Computed values

Ca3GeO in Pnma, Ca 2p3/2 core level by HSE06 => BE relative to the VBM 345.28 eV
hafnium titanium oxide (HfTi₃O₈) in P-1, oxygen 1s core state, reference: IrO2, in space group 136 by r2SCAN => BE relative to the VBM 527.85 eV, BE shift -2.15 eV, initial-state contribution to the core-level shift -3.25 eV, final-state contribution to the core-level shift 1.10 eV
zinc-blende MgS, magnesium 2p3/2 core state by HSE06 => BE relative to the VBM 48.29 eV
C₄H₆F₄Li₂N₂O₁₁S₄ in P-1, sulfur 2p core state, reference: 2H-TaS2, in space group 194 by r2SCAN => BE relative to the VBM 167.91 eV, BE shift 7.10 eV, initial-state contribution to the core-level shift 4.36 eV, final-state contribution to the core-level shift 2.74 eV